At the r2SCAN with HSE06 band edges level, Sb on a GaAs (110) substrate (remark: this method failed a lab check: a barrier's change between two contacts on one III–V crystal; this method failed a lab check: a barrier's change between two nitrides or other such compounds on Si or Ge) shows an n-type barrier height of 0.60 eV and a p-type barrier height of 0.62 eV. Experiment gives Sb on GaAs a Schottky barrier for electrons of 0.86 eV (300 K) and a Schottky barrier for holes of 0.46 eV (p-type, 3.0 ML Ga interlayer).
At the r2SCAN with HSE06 band edges level, ScGa₂ on a ZnO (101̄0) substrate (remark: this method failed its lab check) shows an n-type barrier height of -0.31 eV and a p-type barrier height of 2.81 eV.
According to r2SCAN with hybrid band edges, the Si₀.₂Sn₀.₈O₂/GaN insulator-semiconductor interface (remark: a learned potential made the glass; this method failed a lab check: barrier for electrons) has a ΔEc (insulator relative to the semiconductor) of -0.427 eV.
According to r2SCAN with HSE06 band edges, Ti on a Ga₂AsP (110) substrate (remark: this method failed a lab check: a barrier's change between two contacts on one III–V crystal; this method failed a lab check: a barrier's change between two nitrides or other such compounds on Si or Ge) has an n-type barrier height of 0.885 eV and a p-type barrier height of 0.923 eV.
At the r2SCAN+rVV10 with HSE06 band edges level, cubic CsHgF₃ (110) contacted by hexagonal NbSe₂ (0001) (remark: this method failed a lab check: a barrier's change between two metals on one substrate) shows an n-type barrier height of 0.676 eV and a p-type barrier height of 1.66 eV.
According to r2SCAN+rVV10 with HSE06 band edges, Ga (010) on CaTiO₃ (001) (orthorhombic perovskite structure) has an n-type barrier height of 0.18 eV.
According to r2SCAN with HSE06 band edges, ScSi on InGaAs2(001) (remark: this method failed a lab check: a barrier's change between two contacts on one III–V crystal; this method failed a lab check: a barrier's change between two nitrides or other such compounds on Si or Ge) has an n-type barrier height of -0.402 eV and a p-type barrier height of 0.921 eV.
At the r2SCAN+rVV10 with HSE06 band edges level, hexagonal CdSe (101̄0) contacted by cubic LaSn₃ (100) (remark: this method failed a lab check: a barrier's change between two metals on one substrate) shows an n-type barrier height of -0.158 eV and a p-type barrier height of 1.61 eV.
At the r2SCAN+rVV10 with HSE06 band edges level, cubic ZnSe (110) contacted by hexagonal Cr₂AlC (101̄0) (remark: this method failed a lab check: a barrier's change between two metals on one substrate) shows an n-type barrier height of 0.50 eV and a p-type barrier height of 1.84 eV.
According to r2SCAN+rVV10 with HSE06 band edges, Mo(110) on BeAl2O4(100) (olivine structure) has an n-type barrier height of 4.30 eV.
At the r2SCAN+rVV10 with HSE06 band edges level, cubic CaSe (100) contacted by cubic Ca (100) (remark: this method failed a lab check: a barrier's change between two metals on one substrate) shows an n-type barrier height of 0.199 eV and a p-type barrier height of 2.65 eV.
At the r2SCAN+rVV10 with HSE06 band edges level, cubic BN (100) contacted by orthorhombic IrGe (001) (remark: this method failed a lab check: a barrier's change between two metals on one substrate) shows an n-type barrier height of 3.90 eV and a p-type barrier height of 1.90 eV.
According to r2SCAN with HSE06 band edges, VP on a ZnO (101̄0) substrate (remark: this method failed its lab check) has an n-type barrier height of -0.08 eV and a p-type barrier height of 2.58 eV.
According to r2SCAN with HSE06 band edges, MoB on a SiGe (001) substrate (remark: this method failed its lab check) has an n-type barrier height of 0.66 eV and a p-type barrier height of 0.37 eV.
At the r2SCAN+rVV10 with HSE06 band edges level, monoclinic SrNb₂O₆ (011) contacted by monoclinic Ni₃Sn₄ (001) (remark: this method failed a lab check: a barrier's change between two metals on one substrate) shows an n-type barrier height of 1.34 eV and a p-type barrier height of 3.17 eV.
At the r2SCAN+rVV10 with HSE06 band edges level, tetragonal Ca₄As₂O (101) contacted by hexagonal Ni₃N (0001) (remark: this method failed a lab check: a barrier's change between two metals on one substrate) shows an n-type barrier height of 0.74 eV and a p-type barrier height of 1.12 eV.
At the r2SCAN with HSE06 band edges level, NbRh on β-Ga2O3(010) (remark: this method failed its lab check) shows an n-type barrier height of 0.22 eV and a p-type barrier height of 3.97 eV.
According to r2SCAN+rVV10 with HSE06 band edges, the Cu₃Au (111)–ML arsenene interface (remark: this method failed a lab check: a barrier's change between two contacts, against spectra) has an n-type barrier height of 0.687 eV and a p-type barrier height of 1.418 eV.
At the r2SCAN+rVV10 with HSE06 band edges level, monolayer WS2 on Os(0001) (remark: this method failed a lab check: a barrier's change between two contacts, against spectra) shows an n-type barrier height of 0.688 eV and a p-type barrier height of 1.38 eV.
According to r2SCAN+rVV10 with HSE06 band edges, trigonal TiS₂ (0001) contacted by hexagonal MoP (101̄1) (remark: this method failed a lab check: a barrier's change between two metals on one substrate) has an n-type barrier height of 0.237 eV and a p-type barrier height of 0.377 eV.
According to r2SCAN+rVV10 with HSE06 band edges, orthorhombic PbZrO₃ (001) contacted by hexagonal WN (101̄0) (remark: this method failed a lab check: a barrier's change between two metals on one substrate) has an n-type barrier height of 0.450 eV and a p-type barrier height of 3.08 eV.
According to r2SCAN+rVV10 with HSE06 band edges, rhombohedral MoS₂ (0001) contacted by monoclinic TaSe₃ (001) (remark: this method failed a lab check: a barrier's change between two metals on one substrate) has an n-type barrier height of 1.16 eV and a p-type barrier height of 0.25 eV.
According to r2SCAN with HSE06 band edges, Pd₅In₃ on a Si (001) substrate (remark: this method failed its lab check) has an n-type barrier height of 0.58 eV and a p-type barrier height of 0.54 eV.
According to r2SCAN with hybrid band edges, the Hf₂Pr₂O₇/GaN insulator-semiconductor interface (remark: a learned potential made the glass; this method failed a lab check: barrier for electrons; 4f levels left out) has a ΔEc (insulator relative to the semiconductor) of 1.60 eV.
According to r2SCAN with HSE06 band edges, VB on a Ge (110) substrate (remark: this method failed its lab check) has an n-type barrier height of 0.35 eV and a p-type barrier height of 0.31 eV.
According to r2SCAN+rVV10 with HSE06 band edges, Pm-3m ScRh3(111) on Fm-3m CaS(100), fit 2 (remark: this method failed a lab check: a barrier's change between two metals on one substrate) has an n-type barrier height of 0.594 eV and a p-type barrier height of 2.80 eV.
According to r2SCAN+rVV10 with HSE06 band edges, tetragonal GeO₂ (110) contacted by tetragonal IrO₂ (100), coincidence cell 3 (remark: this method failed a lab check: a barrier's change between two metals on one substrate) has an n-type barrier height of 0.207 eV and a p-type barrier height of 3.54 eV.
At the r2SCAN+rVV10 with HSE06 band edges level, Pm-3m FeNi3(111) on Pbcn AlTaO4(010) (remark: this method failed a lab check: a barrier's change between two metals on one substrate) shows an n-type barrier height of 1.32 eV and a p-type barrier height of 3.66 eV.
According to r2SCAN with HSE06 band edges, NbGa3 on 4H-SiC(0001) (remark: this method failed its lab check) has an n-type barrier height of 0.95 eV and a p-type barrier height of 2.19 eV.
According to r2SCAN+rVV10 with HSE06 band edges, the TiC (100)–ML WSSe (S side down) interface (remark: this method failed a lab check: a barrier's change between two contacts, against spectra) has an n-type barrier height of 0.593 eV and a p-type barrier height of 1.337 eV.
According to r2SCAN with HSE06 band edges, ZrPt₃ on a 3C-SiC (110) substrate (remark: this method failed its lab check) has an n-type barrier height of 0.75 eV and a p-type barrier height of 1.47 eV.
According to r2SCAN with HSE06 band edges, Sc on a CdS (0001) substrate (remark: this method failed a lab check: a barrier's change between two contacts on one III–V crystal; this method failed a lab check: a barrier's change between two nitrides or other such compounds on Si or Ge) has an n-type barrier height of -0.23 eV and a p-type barrier height of 2.39 eV.